DFT results

YNiO3 in Pbcm was studied in r2SCAN, where its unit-cell volume equals 246.0 Å³, its number of formula units Z equals 4 and its volume per atom equals 12.30 Å³.

Within r2SCAN, Zr2Ge2SbTe in P4/nmm is found to have a unit-cell volume (12 atoms) of 257.8 Å³ and a volume per atom of 21.48 Å³.

LaTaON2 in Imma was studied in PBE, where its unit-cell volume (20 atoms) equals 267.2 Å³.

Within MACE-MPA-0 (machine-learned potential), Ru7Rh in Amm2 is found to have a unit-cell volume (Z = 2) of 222.2 Å³.